{"formula": "VTiO₄", "sg": "Pmn2₁", "xc": "SevenNet-0 (machine-learned potential)", "unit cell volume [Å³]": 203.0, "number of atoms in the cell": 12}
{"formula": "ordered In₀.₅Ga₁.₅Al₂NP₃", "sg": "Cm", "xc": "DFT (PBEsol)", "unit cell volume [Å³]": 597.3, "number of atoms in the cell": 32}
{"formula": "Sn₂MgBa₃O₉", "sg": "P3̄m1", "xc": "r2SCAN meta-GGA", "unit cell volume (Z = 1) [Å³]": 212.1}
{"formula": "AgCuSn2", "sg": "P3m1", "xc": "MACE-MPA-0 (machine-learned potential)", "unit cell volume [Å³]": 260.3, "number of atoms in the cell": 12, "volume per atom [Å³]": 21.69}
{"formula": "ordered Al₀.₇₅In₀.₂₅Sb", "sg": "P4̄3m", "xc": "DFT (PBEsol)", "unit cell volume [Å³]": 243.3, "number of atoms in the cell": 8}
{"formula": "K3Cu3Th2S7", "sg": "Cmcm", "xc": "HSE06+D3", "unit cell volume [Å³]": 1330, "number of atoms in the cell": 60}
{"formula": "AlAg₃", "sg": "P6̄m2", "xc": "GAM", "unit cell volume (4 atoms) [Å³]": 71.53}
{"formula": "Tl₂SrSe₂O₈", "sg": "R3̄m", "xc": "r2SCAN meta-GGA", "unit cell volume (hexagonal axes, Z = 3) [Å³]": 638.0}
{"formula": "rhombohedral TaBiBa₂O₆", "xc": "DFT (PBE)", "unit cell volume (hexagonal axes) [Å³]": 484.5, "number of formula units Z": 3, "volume per atom [Å³]": 16.15}
{"formula": "OsPbF₆", "sg": "R3̄", "xc": "HISS", "unit cell volume (hexagonal axes, Z = 3) [Å³]": 327.5}
{"formula": "In₂CoY", "sg": "Cmcm", "xc": "DFT (PBEsol)", "unit cell volume (Z = 4) [Å³]": 318.7}
{"formula": "Cd₇S₃Se₂Te₂", "sg": "Imm2", "xc": "Stillinger-Weber (force field)", "unit cell volume [Å³]": 785.4, "number of formula units Z": 2, "volume per atom [Å³]": 28.05}
{"formula": "C₂₆H₂₄Cl₂CoN₈O₁₀S₂", "sg": "P1̄", "xc": "r2SCAN+rVV10", "unit cell volume (Z = 1) [Å³]": 747.5}
{"formula": "BiIn₂Cu", "sg": "R3m", "xc": "SevenNet-0 (machine-learned potential)", "unit cell volume (hexagonal axes, 12 atoms) [Å³]": 302.4}
{"formula": "SnClF", "sg": "Pnma", "xc": "rev-vdW-DF2", "unit cell volume (Z = 4) [Å³]": 268.7, "volume per atom [Å³]": 22.39}
{"formula": "CdNb₃", "sg": "Pm3̄n", "xc": "MACE-MPA-0 (machine-learned potential)", "unit cell volume (8 atoms) [Å³]": 148.2}
{"formula": "TaWGe", "sg": "P-62m", "xc": "r2SCAN meta-GGA", "unit cell volume (9 atoms) [Å³]": 143.9}
{"formula": "Ga3PAs2", "sg": "Imm2", "xc": "PET-OMat-S (machine-learned potential)", "unit cell volume [Å³]": 273.4, "number of formula units Z": 2}
{"formula": "CrAlCe₂O₆", "sg": "Fm3̄m", "xc": "r2SCAN meta-GGA", "unit cell volume (40 atoms) [Å³]": 443.2}
{"formula": "InYP₂", "sg": "P4/mmm", "xc": "DFT (PBEsol)", "unit cell volume (Z = 1) [Å³]": 86.63, "volume per atom [Å³]": 21.66}
{"formula": "ScZrTa2N4", "sg": "P-3m1", "xc": "r2SCAN meta-GGA", "unit cell volume (8 atoms) [Å³]": 88.00}
{"formula": "C40 MoSi₂", "xc": "DFT (PBEsol)", "unit cell volume (Z = 3) [Å³]": 119.2}
{"formula": "BiCoO3", "sg": "Pnma", "xc": "r2SCAN meta-GGA", "unit cell volume [Å³]": 218.0, "number of formula units Z": 4}
{"formula": "IrSrO₃", "sg": "Imma", "xc": "r2SCAN+D3(BJ)-ATM", "unit cell volume (Z = 4) [Å³]": 244.0, "volume per atom [Å³]": 12.20}
{"formula": "LuKTe₂", "sg": "R3̄m", "xc": "HSE06 hybrid DFT", "unit cell volume (hexagonal axes) [Å³]": 416.9, "number of atoms in the cell": 12, "volume per atom [Å³]": 34.74}
{"formula": "FeAsO4", "sg": "F-43m", "xc": "r2SCAN+U", "unit cell volume (Z = 4) [Å³]": 534.2}
{"formula": "Al₂ZnSe₄", "sg": "I4̄", "xc": "r2SCAN+rVV10", "unit cell volume (Z = 2) [Å³]": 332.5}
{"formula": "SrGeH6", "sg": "R-3m", "xc": "SOGGA", "unit cell volume (hexagonal axes) [Å³]": 236.2, "number of formula units Z": 3}
{"formula": "Al₂PAs", "sg": "Ima2", "xc": "GFN1-xTB (tight binding)", "unit cell volume [Å³]": 686.2, "number of formula units Z": 8}
{"formula": "CsCl₃", "sg": "R3̄m", "xc": "r2SCAN meta-GGA", "unit cell volume (hexagonal axes, 12 atoms) [Å³]": 388.1, "volume per atom [Å³]": 32.34}
{"formula": "C12H4Cl4S4", "sg": "P21/c", "xc": "r2SCAN+rVV10", "unit cell volume [Å³]": 693.1, "number of atoms in the cell": 48}
{"formula": "ordered InZr₀.₅Ti₀.₅", "sg": "P4mm", "xc": "PET-OMAD-S (machine-learned potential)", "unit cell volume [Å³]": 84.86, "number of atoms in the cell": 4}